DFT results

Ge2Si3C3 (P3m1) was studied in GFN1-xTB (tight binding), where its minimum optical phonon frequency ω_min at the Γ point (imaginary modes negative) equals 58.53 cm^-1.
Cu2InGaO4 (C2/m) was studied in PET-OMAD-S (machine-learned potential), where its minimum optical phonon frequency ω_min at the Γ point (imaginary modes negative) equals 78.00 cm^-1, its orientation-averaged phonon thermal conductivity at 300 K equals 12.10 W/(m·K) and its κl,avg (300 K, no isotope scattering) equals 12.20 W/(m·K).
Within PBEsol, Ta2Mo2CN (Imm2) is found to have a minimum optical phonon frequency ω_min at the Γ point (imaginary modes negative) of 151.0 cm^-1, an electron-phonon mass enhancement parameter λ of 0.498 and a mean free path le of conduction electrons at 300 K of 4.603 nm.
Within r2SCAN, Sr2ZnO3 (No. 62) (+1% biaxial strain in the (100) plane) is found to have a minimum optical phonon frequency ω_min at the Γ point (imaginary modes negative) of 59.00 cm^-1, a ⟨ε∞⟩ of 3.771 and a polarization-averaged long-wavelength refractive index of 1.942.
Within SevenNet-l3i5 (machine-learned potential), cubic antiperovskite Sr3SiO (Pm-3m) is found to have a minimum optical phonon frequency ω_min at the Γ point (imaginary modes negative) of 57.35 cm^-1.
Within PBEsol, InMgBi (No. 216) (at 3 GPa) is found to have a minimum optical phonon frequency ω_min at the Γ point (imaginary modes negative) of 108.8 cm^-1.
Within PET-OMat-S+D3(BJ) (machine-learned potential), GeH3Cl (No. 36) (at 3 GPa) is found to have a minimum optical phonon frequency ω_min at the Γ point (imaginary modes negative) of 54.20 cm^-1.
In2GaAlAs4 (Amm2) was studied in r2SCAN, where its minimum optical phonon frequency ω_min at the Γ point (imaginary modes negative) equals 47.04 cm^-1, its orientation-averaged phonon thermal conductivity at 300 K equals 20.25 W/(m·K) and its κl,avg (300 K, no isotope scattering) equals 20.33 W/(m·K).